DFT results

[r²SCAN+rVV10] Ni3MnTe8 (nickel manganese telluride) in C2/m, no. 12: avg. Bader charge (Ni) = 0.10 e, avg. Bader charge (Mn) = 0.79 e, avg. Bader charge (Te) = -0.14 e
[r²SCAN+U] KCoO2 in P4/nmm: effective hole mass parallel to the ab plane = 1.1 m_e
[r2SCAN meta-GGA] Mg2Zn in P-62m: CIELAB lightness L* = 94, colour parameter a* = 0.00, CIELAB yellow-blue coordinate b* = 0.00, chroma (C*ab) = 0.00
[r2SCAN meta-GGA] GdPS4 in I4_1/acd, no. 142, calculated at 300 K: lattice thermal conductivity along the a axis = 1.7 W m-1 K-1, lattice thermal conductivity along the b axis = 1.7 W m-1 K-1, lattice thermal conductivity κl in the c direction = 1.9 W m-1 K-1
[r2SCAN meta-GGA] Ca-In-Ga compound Ca2InGa2 in C2/m, no. 12: density of states at the Fermi energy = 0.36 per eV per atom
[HISS] PdPt3Si4 (palladium platinum silicide) in P-1, no. 2: density of states within about 0.4 eV of the Fermi energy = 0.191 states/eV per atom
[r2SCAN meta-GGA] M′-NdTaO4: avg. on-site spring constant k of Nd = 226 N/m, avg. on-site spring constant k of Ta = 585 N/m, avg. on-site spring constant k of O = 223 N/m
[r²SCAN+U] Y2CuB4O10 in P2_1/c, no. 14: magnetisation μ0M = 0.075 T
[HISS] Ge5Si2C in P3m1, no. 156: computed bandgap energy = 0.00 eV
[r²SCAN+rVV10] VSe2 (vanadium selenide) in P-6m2, no. 187: effective mass of electrons = 1.30 m_e
[r²SCAN+U] Zn7Fe4Sn(PO4)8 in P1, no. 1 (remark: the magnetic order is undecided): magnetic moment = 0.31 μB per atom
[r²SCAN+rVV10] Ta2Sb2S7 in Imm2, no. 44, calculated at 300 K: median velocity of phonons carrying heat along the best-conducting direction = 2.0 km/s, median τph (heat carriers, highest-κ direction) = 20 ps
[r²SCAN+rVV10 shifted to the HSE06 gap] BaSmAuTe3 (barium samarium gold telluride) in Cmcm, no. 63 (remark: 4f levels left out): computed absorption onset energy minus bandgap = 0.67 eV, absorption threshold for vertical transitions at α = 10 μm⁻¹ = 2.63 eV, direct contribution to the absorption coefficient at 589 nm = 3.7 per μm, ideal PCE at 0.5 μm absorber thickness (direct transitions only) = 18.9 %
[r2SCAN meta-GGA] Rh-In compound Rh2In3 in P-3m1, no. 164, (0001) surface plane, film thickness 21.9 Å: WF = 4.33 eV
[mBEEF] Sr-Ti-Pt-Ga compound Sr2TiPt4Ga3 in P-4m2, no. 115: computed bandgap energy = 0.00 eV
[r2SCAN meta-GGA] Pt9Au6B2 (platinum gold boride) in P31m, no. 157: computed bandgap energy = 0.00 eV